Simulation summary

DFT (PBEsol) gives Sn2GeSiO8 (P2/m) a cell volume V of 124.4 Å³ and a number of formula units Z of 1. r2SCAN meta-GGA predicts that CaMnO4 (I41/amd) has a cell volume V of 324.0 Å³, a number of formula units Z of 4 and a volume per atom of 13.50 Å³. PET-OMat-S (machine-learned potential) predicts that LiMgGaO3 (Imm2) has a cell volume V (12 atoms) of 110.6 Å³. DFT (PBEsol) predicts that Al2B2AsP3 (Pm) has a cell volume V (8 atoms) of 129.0 Å³.